Computed values

Calculations on Co<sub>4</sub>NdB<sub>4</sub> [P4<sub>2</sub>/n, tetragonal] with r2SCAN yield a ρλ figure of merit along the worst transport axis of 43.0 ×10⁻¹⁶ Ω m².
Calculations on ScTi3Zn4 [P4/mmm] with r2SCAN yield a ρλ figure of merit along the worst transport axis of 38.4 ×10⁻¹⁶ Ω m².
Calculations on Y<sub>5</sub>SiTe<sub>4</sub> [I4/m, tetragonal] with r2SCAN+rVV10 yield a ρλ figure of merit along the worst transport axis of 22.2 ×10⁻¹⁶ Ω m².
Calculations on GaAu<sub>3</sub>Ca<sub>4</sub> [Pmm2, orthorhombic] with r2SCAN yield a ρλ figure of merit along the worst transport axis of 30.6 ×10⁻¹⁶ Ω m².
Calculations on PtY<sub>2</sub>Ge [P2<sub>1</sub>/m, monoclinic] with r2SCAN yield a ρλ figure of merit along the worst transport axis of 199 ×10⁻¹⁶ Ω m².
With r2SCAN, we obtain for Al<sub>2</sub>Ga<sub>4</sub>Ag<sub>2</sub>Mg<sub>3</sub> [P-3m1, trigonal] a ρλ figure of merit along the worst transport axis of 34.1 ×10⁻¹⁶ Ω m².